First-principles data

Nd2ReC2 (space group #62) / r2SCAN meta-GGA / formation enthalpy -0.4 eV/atom
Na4SnP2 (space group #166) / HSE06 hybrid DFT (remark: doubtful: it includes the strain energy of another functional's geometry) / formation enthalpy -0.2 eV/atom
SrFI (space group P4/nmm) / r2SCAN meta-GGA / formation enthalpy -3.2 eV/atom
Hf2Zn (space group #139) / TPSS / formation enthalpy -0.2 eV/atom